First-principles data

When Fm-3m MgS(100) on Fd-3m Si(100), fit 3 is calculated with r²SCAN+rVV10, the work of separation per unit area is 0.973 J m-2, the shortest nearest-neighbour distance across the interface is 2.42 Å and the interface dipole is -2.10 eV.

We ran r²SCAN+rVV10 on Sr3Ca2P3 in P63/mcm and found that its stiffness matrix element C11 is 109 GPa, its stiffness matrix element C12 is 38.0 GPa, its stiffness matrix element C13 is 17.4 GPa, its stiffness matrix element C33 is 67.6 GPa and its stiffness matrix element C44 is 18.7 GPa.

We ran r²SCAN+rVV10 on KAgHfCl6 in No. 163 and found that its hole effective mass m_h* in the (001) plane is 13 m0.

We ran r²SCAN+rVV10 on RbPuH2Cl8 in P-1 and found that its unsigned on-site spin magnetic moment (Pu, w/ SOC) is 2.94 μB and its total spin magnetization with SOC is 2.86 μB per formula unit.

When MgWRh6 in No. 123 is calculated with r2SCAN, the ρλ product along the least favorable axis is 8.85 ×10⁻¹⁶ Ω m².

We ran r2SCAN on the (111) surface of CsAg7Bi8F32 in Imm2 and found that its γ_surf is 0.31 J m-2.

When MoPd5Pt2 in No. 55 is calculated with r2SCAN, the Im ε_inter at ħω = 3 eV is 16 and the Im ε_inter at ħω = 5 eV is 5.0.

We ran r²SCAN+SOC on AgHgVO4 in C2 and found that its intrinsic S at 900 K is -116 μV K⁻¹.

We ran PBEsol on SiGe3 in No. 160 (biaxial ε_∥ = -3%, (0001) plane) and found that its volume per atom is 21.0 Å³/atom.

We ran r²SCAN+rVV10 on LaMg3As3 in No. 148 (at 300 kelvin) and found that its phonon frequency below which 50% of the heat is carried for a grain size of 100 nm is 57 cm^-1 and its phonon frequency below which 90% of the heat is carried for a grain size of 100 nm is 125 cm^-1.

We ran r2SCAN on ZrRhCu4 in No. 216 and found that its Im ε_inter at ħω = 3 eV is 11 and its Im ε_inter at ħω = 5 eV is 7.1.

We ran r²SCAN+U on CoAlIrO6 in No. 163 and found that its Bader volume averaged over Co sites is 8.6 Å3, its Bader volume averaged over Al sites is 3.1 Å3, its Bader volume averaged over Ir sites is 10.3 Å3 and its Bader volume averaged over O sites is 11.3 Å3.

When La2MnSnO6 in R-3 is calculated with r²SCAN+SOC, the magnetocrystalline anisotropy K is 0.015 MJ/m³ and the magnetocrystalline anisotropy energy is 0.013 meV per magnetic atom.

We ran r2SCAN on LaCoGe2 in Cmcm and found that its vibrational contribution to the free energy at 50 K is 27 meV/atom, its vibrational contribution to the free energy at 100 K is 23 meV/atom, its vibrational contribution to the free energy at 200 K is 2 meV/atom, its vibrational contribution to the free energy at 298 K is -30 meV/atom, its vibrational contribution to the free energy at 600 K is -171 meV/atom and its vibrational contribution to the free energy at 1000 K is -418 meV/atom.

When Zr8Co3Au in C222 is calculated with r2SCAN, the crystallographic density D_x is 7.95 g cm⁻³.

We ran HSE06 on Zn3B7O13F boracite and found that its calculated lowest direct bandgap is 6.37 eV and its calculated band gap with SOC is 6.37 eV.